Calculated properties

We ran r2SCAN+rVV10 on Mg2CdSeS2 (Cmc21) and found that its lattice vibrational entropy at 50 K is 24.6 J/(mol K), its lattice vibrational entropy at 100 K is 64.8 J/(mol K), its lattice vibrational entropy at 200 K is 135.6 J/(mol K), its lattice vibrational entropy at 298 K is 186.6 J/(mol K), its lattice vibrational entropy at 600 K is 285.6 J/(mol K) and its lattice vibrational entropy at 1000 K is 361.2 J/(mol K).
When Ti2VO6 (Pnnm) is calculated with r2SCAN+U, the lattice vibrational entropy at 50 K is 5.4 J/(mol K), the lattice vibrational entropy at 100 K is 26.1 J/(mol K), the lattice vibrational entropy at 200 K is 85.5 J/(mol K), the lattice vibrational entropy at 298 K is 144.0 J/(mol K), the lattice vibrational entropy at 600 K is 275.4 J/(mol K) and the lattice vibrational entropy at 1000 K is 384.3 J/(mol K).
When L12 Cu₃Al is calculated with r2SCAN meta-GGA, the lattice vibrational entropy at 50 K is 8.0 J/(mol K), the lattice vibrational entropy at 100 K is 34.8 J/(mol K), the lattice vibrational entropy at 200 K is 85.2 J/(mol K), the lattice vibrational entropy at 298 K is 120.4 J/(mol K), the lattice vibrational entropy at 600 K is 187.6 J/(mol K) and the lattice vibrational entropy at 1000 K is 238.0 J/(mol K).
When Tl5Se2I (I4/mcm) is calculated with r2SCAN+rVV10, the lattice vibrational entropy at 50 K is 144.0 J/(mol K), the lattice vibrational entropy at 100 K is 263.2 J/(mol K), the lattice vibrational entropy at 200 K is 396.0 J/(mol K), the lattice vibrational entropy at 298 K is 475.2 J/(mol K), the lattice vibrational entropy at 600 K is 613.6 J/(mol K) and the lattice vibrational entropy at 1000 K is 716.0 J/(mol K). Experimentally, it has a standard entropy of 449 J/(mol K) (298 K, EMF).
When CaTi2O5 (Pmmn) is calculated with r2SCAN meta-GGA, the lattice vibrational entropy at 50 K is 6.4 J/(mol K), the lattice vibrational entropy at 100 K is 29.6 J/(mol K), the lattice vibrational entropy at 200 K is 89.6 J/(mol K), the lattice vibrational entropy at 298 K is 142.4 J/(mol K), the lattice vibrational entropy at 600 K is 259.2 J/(mol K) and the lattice vibrational entropy at 1000 K is 356.0 J/(mol K).
When 2H-tungsten(IV) selenide (WSe2) is calculated with r2SCAN+rVV10, the lattice vibrational entropy at 50 K is 7.8 J/(mol K), the lattice vibrational entropy at 100 K is 27.6 J/(mol K), the lattice vibrational entropy at 200 K is 64.8 J/(mol K), the lattice vibrational entropy at 298 K is 91.5 J/(mol K), the lattice vibrational entropy at 600 K is 141.6 J/(mol K) and the lattice vibrational entropy at 1000 K is 179.4 J/(mol K). Experiment gives it a standard entropy of 103.2 J/(mol K) (298 K, from 1460-1600 K data, uncertainty 33, vapour pressure).
We ran r2SCAN meta-GGA on Y₃IrO₆ (R3̄) and found that its lattice vibrational entropy at 50 K is 13 J/(mol K), its lattice vibrational entropy at 100 K is 49 J/(mol K), its lattice vibrational entropy at 200 K is 132 J/(mol K), its lattice vibrational entropy at 298 K is 204 J/(mol K), its lattice vibrational entropy at 600 K is 357 J/(mol K) and its lattice vibrational entropy at 1000 K is 479 J/(mol K).